Simulation summary

- hexagonal tungsten mononitride (WN) (space group No. 194): PET-MAD-S 1.6 (machine-learned potential) cell volume V (Z = 2) 40.10 Å³
- Ga7P4Sb3 (space group Cm): PET-MAD-S 1.6 (machine-learned potential) cell volume V 660.4 Å³, number of formula units Z 2
- Ac4IrCSeI (space group P3m1): r2SCAN cell volume V 253.8 Å³, number of formula units Z 1, volume per atom 31.73 Å³
- Hf4AgCu (space group P4/mmm): SevenNet-l3i5 (machine-learned potential) cell volume V 118.7 Å³, number of atoms in the cell 6, volume per atom 19.79 Å³
- rhombohedral Au₂InSn intermetallic (space group No. 160): r2SCAN cell volume V (hexagonal axes) 277.3 Å³, number of atoms in the cell 12
- gamma-CsPbI3 (space group Pnma): r2SCAN cell volume V 976.8 Å³, number of atoms in the cell 20
- Rb3PSe4 (space group I-43m): PBEsol cell volume V (16 atoms) 539.9 Å³
- LaMg2 (space group Fd-3m): PBEsol cell volume V 653.5 Å³, number of formula units Z 8
- monoclinic K₄Ge₄As₂SbP (space group No. 8): PET-OMat-S (machine-learned potential) cell volume V 696.6 Å³, number of formula units Z 2
- YLiOS (space group P3m1): r2SCAN cell volume V 70.79 Å³, number of atoms in the cell 4
- KZr2Ir2Pt2AlAs2 (space group R-3m): r2SCAN cell volume V (hexagonal axes) 590.1 Å³, number of atoms in the cell 30, volume per atom 19.67 Å³
- rhombohedral Na₃AuSe₂ (sodium gold selenide) (space group No. 167): r2SCAN+rVV10 cell volume V (hexagonal axes, 36 atoms) 907.9 Å³
- R-phase NiTi (space group No. 147): MACE-MPA-0 (machine-learned potential) cell volume V (Z = 9) 244.7 Å³
- tetragonal CrRh₄CuGa₂ intermetallic (space group No. 123): HSE06 cell volume V (Z = 1) 106.3 Å³, volume per atom 13.29 Å³
- orthorhombic Pd₅Bi₂ intermetallic (space group No. 66): r2SCAN cell volume V 507.6 Å³, number of atoms in the cell 28, volume per atom 18.13 Å³
- Re (space group Im-3m): r2SCAN cell volume V (2 atoms) 29.68 Å³